{"formula": "HfCr2", "sg": "P6_3/mmc", "xc": "PBEsol", "volume of the unit cell (12 atoms) [Å³]": 172.1, "volume per atom [Å³]": 14.35}
{"formula": "RbPbNbSe4", "sg": "P2_1/m", "xc": "r2SCAN+rVV10", "cell volume V [Å³]": 449.5, "number of formula units Z": 2, "volume per atom [Å³]": 32.11}
{"formula": "HgAlInSe2Te2", "sg": "C2", "xc": "r2SCAN", "conventional cell volume (Z = 2) [Å³]": 436.0}
{"formula": "K3PtI", "sg": "P-6m2", "xc": "r2SCAN+rVV10", "volume of the unit cell [Å³]": 181.2, "number of formula units Z": 1}
{"formula": "Sc3S4", "sg": "I4/mmm", "xc": "r2SCAN", "cell volume V (14 atoms) [Å³]": 275.5, "volume per atom [Å³]": 19.68}
{"formula": "AuBi3", "sg": "Fm-3m", "xc": "PBE", "unit-cell volume [Å³]": 457.6, "number of atoms in the cell": 16, "volume per atom [Å³]": 28.60}
{"formula": "ordered InSb0.5As0.5", "sg": "P-4m2", "xc": "PBE", "unit-cell volume (4 atoms) [Å³]": 133.1}
{"formula": "CsCl-type ThTe", "xc": "PBE", "volume of the unit cell (Z = 1) [Å³]": 57.20}
{"formula": "Y3N2", "sg": "R-3m", "xc": "HISS", "conventional cell volume (hexagonal axes) [Å³]": 274.7, "number of formula units Z": 3, "volume per atom [Å³]": 18.31}
{"formula": "Ag2BaGeSe4", "sg": "I222", "xc": "PBE", "conventional cell volume [Å³]": 446.6, "number of formula units Z": 2, "volume per atom [Å³]": 27.91}
{"formula": "Mg2VO3", "sg": "I4/mmm", "xc": "r2SCAN+U", "volume of the conventional unit cell (12 atoms) [Å³]": 115.3, "volume per atom [Å³]": 9.610}
{"formula": "Mg2IrCu3", "sg": "R-3m", "xc": "r2SCAN", "unit cell volume (hexagonal axes) [Å³]": 260.3, "number of formula units Z": 3, "volume per atom [Å³]": 14.46}
{"formula": "Ca2ScAuS6", "sg": "Fm-3m", "xc": "PBEsol", "volume of the unit cell (40 atoms) [Å³]": 882.7}
{"formula": "AlCu11", "sg": "C2/m", "xc": "r2SCAN", "cell volume [Å³]": 279.7, "number of atoms in the cell": 24}
{"formula": "Cs4Al2S5", "sg": "P-1", "xc": "r2SCAN+rVV10", "conventional cell volume (22 atoms) [Å³]": 705.3}
{"formula": "MoBr3", "sg": "P6_3/mcm", "xc": "r2SCAN+U+rVV10", "cell volume [Å³]": 239.2, "number of formula units Z": 2}